Calculated properties

Calculations on FrEuMo2O8 (P-3m1) with r2SCAN+U yield a mean Bader charge (Fr) of 0.93 e, a mean Bader charge (Eu) of 2.24 e, a mean Bader charge (Mo) of 2.76 e and a mean Bader charge (O) of -1.09 e.
With r2SCAN+rVV10 with HSE06 band edges, we obtain for promethium replacing scandium in Sc2GeTe4 (C2/m) (in the growth environment that most promotes this defect) a formation energy with Fermi level in mid gap of 0.56 eV.
Calculations on RbPu3I8 (R-3m) with r2SCAN+rVV10 yield a mean Bader charge (Rb) of 0.79 e, a mean Bader charge (Pu) of 1.56 e and a mean Bader charge (I) of -0.69 e.
With r2SCAN meta-GGA, we obtain for amorphous Zn0.41In0.29Si0.23Sn0.07O1.445 (remark: a learned potential made the glass) a static dielectric constant of 11.527.